First-principles data

With HSE06 hybrid DFT, we obtain for a defect pair of Sr incorporated on the La sublattice and N incorporated on the O sublattice in A-type lanthana (remark: N_O–Sr_La(+6) may not be converged; the host may rearrange around N_O–Sr_La(+4); N_O–Sr_La(+4) may not be converged) an ε(6+/4+) − E_v of 0.49 eV and an E_c − ε(6+/4+) of 4.81 eV.
With MACE-MPA-0+D3(BJ) (machine-learned potential), we obtain for Mg6SeTe5 (R3, No. 146) a Hill shear modulus of 12.50 GPa, an E_VRH of 34.07 GPa, a second-order elastic constant C11 of 60.69 GPa, a second-order elastic constant C12 of 37.50 GPa, a second-order elastic constant C13 of 27.86 GPa and a second-order elastic constant C33 of 66.45 GPa.
Calculations on Co4PtAl5 (P4/mmm, No. 123) with r2SCAN meta-GGA yield a resistivity–mean free path product along the worst axis of 17.4 ×10⁻¹⁶ Ω m².
With r²SCAN+rVV10, we obtain for a PbFI/BiTeCl heterobilayer an E_b of 9.07 meV Å⁻² and a vdW gap width of 3.50 angstrom.
With r²SCAN+U, we obtain for perovskite DyNiO3 (Pnma, No. 62) a minimum Ni–O interatomic distance of 1.93 angstrom and a minimum Dy–O interatomic distance of 2.24 angstrom.
With r²SCAN+rVV10, we obtain for a neutral Rb vacancy in RbYGeSe3 (P21/m) (Rb-rich) an E_f (unrelaxed) of 3.35 eV.
Calculations on Na2ZnS2 (Ibam) with HSE06 hybrid DFT yield a clamped-ion dielectric permittivity ε(∞) of 3.87, a n of 1.97, a double refraction of 0.149, an electronic zero-frequency reflectivity R(0) of 0.106 and an electronic polarizability α_e of 12.2 Å³ per formula unit.
Calculations on C4H8CaO10P2 (P2/c, No. 13) with r²SCAN+rVV10 yield an electron affinity of an isolated layer of 2.17 eV, a monolayer thickness between outermost atomic centers of 10.77 angstrom, a repeat distance per layer in the bulk of 12.34 angstrom and a shortest distance between atoms in adjacent layers of 1.63 angstrom.